formula & space group & theory & energy above the convex hull [meV atom⁻¹] & cohesive energy Ec [eV/atom] & density of states at the Fermi level [per eV per atom] & bare Sommerfeld coefficient [mJ/(mol K²)] & ρ_calc [g/cm3] & E_form (SOC) [eV/atom] \\
\hline
AgCu2AsTe4 & I-42m & r2SCAN+rVV10 & 30 & 3.09 & 0.15 & 2.88 & 6.18 & -0.021 \\